Calculated properties

According to r2SCAN+rVV10, LaHfSbO₆ (space group Pna2₁) has a theoretical density of 7.43 g/cm3, a decomposition energy ΔE_d (compound minus competing phases) of -9 meV/atom and a cohesive energy (E_coh) of 6.48 eV atom⁻¹. At the r2SCAN level, Rh₂FeIn (space group P4/mmm) shows a theoretical density of 10.5 g/cm3. At the r2SCAN+rVV10 level, BaCuTeF (space group P4/nmm) shows a theoretical density of 6.40 g/cm3, a decomposition energy ΔE_d (compound minus competing phases) of -13 meV/atom and a cohesive energy (E_coh) of 4.60 eV atom⁻¹. At the r2SCAN+rVV10 level, Ga₂TaO₃ (space group P3̄1m) shows a theoretical density of 6.96 g/cm3, a decomposition energy ΔE_d (compound minus competing phases) of 204 meV/atom, a cohesive energy (E_coh) of 5.75 eV atom⁻¹ and a total density of states (TDOS) at E_F of 0.15 per eV per atom. According to r2SCAN+rVV10, a-Si–Al–O–N (38.1 at.% Si, 3.8 at.% Al, 11.1 at.% O and 47.1 at.% N) (remark: a learned potential made the glass) has a density (d) of 2.996 g/cm3, a Young's modulus (Y) of 230.676 GPa, a mean number of nearest neighbours around a cation of 4.052, an average bond distance of 1.739 Å and a ΔE_f of -1.411 eV atom⁻¹. According to r2SCAN+rVV10, layered LiCrO2 (space group R-3m) has a theoretical density of 4.40 g/cm3, a decomposition energy ΔE_d (compound minus competing phases) of -129 meV/atom and a cohesive energy (E_coh) of 5.24 eV atom⁻¹. According to r2SCAN, Ba₃CaH₄N₄ (space group I4mm) has a theoretical density of 4.400 g/cm3, a mean nearest-neighbour (NN) spacing of 1.513 Å, a lattice constant a of 5.571 Å, a lattice constant c of 12.46 Å, an average bond length from Ba to its 10 closest atoms of 2.807 Å and an average bond length from Ca to its 10 closest atoms of 2.745 Å. According to r2SCAN, CrMnFeGa (space group F4̄3m) has a theoretical density of 7.54 g/cm3. According to r2SCAN+rVV10, a-Al–Sc–Si–O–N (27.9 at.% Al, 10.2 at.% Sc, 6.2 at.% Si, 27.8 at.% O and 27.8 at.% N) (remark: a learned potential made the glass) has a mass per unit volume of 3.22 g/cm3. At the r2SCAN level, MgCeRu₂P₂ (space group P3̄m1) shows a theoretical density of 7.243 g/cm3, a mean nearest-neighbour (NN) spacing of 2.546 Å, a lattice constant a of 4.136 Å, a lattice constant c of 6.633 Å and a ⟨d⟩ from the Ru site to its 3 NNs of 2.440 Å. At the r2SCAN level, Sr₃La₂Sb₄ (space group P4₁) shows a theoretical density of 5.35 g/cm3, a decomposition energy ΔE_d (compound minus competing phases) of 35 meV/atom and a cohesive energy (E_coh) of 3.97 eV atom⁻¹. At the r2SCAN level, Hg₅Te₄S (space group R3m) shows a theoretical density of 7.67 g/cm3, a decomposition energy ΔE_d (compound minus competing phases) of 32 meV/atom, a cohesive energy (E_coh) of 1.61 eV atom⁻¹ and a total density of states (TDOS) at E_F of 0.02 per eV per atom.